Simulation summary

- Ni6Ti5Zn [Immm, #71]: DFT (r2SCAN) average atomic basin volume of titanium from Bader analysis 9.7 Å3, average atomic basin volume of nickel from Bader analysis 15.8 Å3, average atomic basin volume of zinc from Bader analysis 14.7 Å3
- Au2Rb2S4Sn [P-1, #2]: r2SCAN+rVV10 average atomic basin volume of rubidium from Bader analysis 27.5 Å3, average atomic basin volume of gold from Bader analysis 29.9 Å3, average atomic basin volume of tin from Bader analysis 17.6 Å3, average atomic basin volume of sulfur from Bader analysis 30.4 Å3
- Li4V2OF7 [Cm]: r2SCAN+U average atomic basin volume of lithium from Bader analysis 3.1 Å3, average atomic basin volume of vanadium from Bader analysis 8.9 Å3, average atomic basin volume of oxygen from Bader analysis 15.2 Å3, average atomic basin volume of fluorine from Bader analysis 14.5 Å3
- MgSe4Tl2U [P2/m, #10]: r2SCAN+rVV10 average atomic basin volume of thallium from Bader analysis 30.2 Å3, average atomic basin volume of magnesium from Bader analysis 6.5 Å3, average atomic basin volume of uranium from Bader analysis 20.7 Å3, average atomic basin volume of selenium from Bader analysis 33.3 Å3
- Au4GaMg2Y [R-3m, #166]: DFT (r2SCAN) average atomic basin volume of yttrium from Bader analysis 15.4 Å3, average atomic basin volume of magnesium from Bader analysis 6.0 Å3, average atomic basin volume of gold from Bader analysis 27.8 Å3, average atomic basin volume of gallium from Bader analysis 14.3 Å3
- C18H36N8O8S2 [P-1, #2]: r2SCAN+rVV10 average atomic basin volume of carbon from Bader analysis 6.9 Å3, average atomic basin volume of hydrogen from Bader analysis 4.6 Å3, average atomic basin volume of oxygen from Bader analysis 16.7 Å3, average atomic basin volume of nitrogen from Bader analysis 15.3 Å3, average atomic basin volume of sulfur from Bader analysis 28.4 Å3
- Ni2TiZr [Amm2, #38]: DFT (r2SCAN) average atomic basin volume of zirconium from Bader analysis 14.0 Å3, average atomic basin volume of titanium from Bader analysis 11.0 Å3, average atomic basin volume of nickel from Bader analysis 17.7 Å3
- CaCl6KSc [P-31c, #163]: r2SCAN+rVV10 average atomic basin volume of potassium from Bader analysis 21.6 Å3, average atomic basin volume of calcium from Bader analysis 13.1 Å3, average atomic basin volume of scandium from Bader analysis 9.6 Å3, average atomic basin volume of chlorine from Bader analysis 35.1 Å3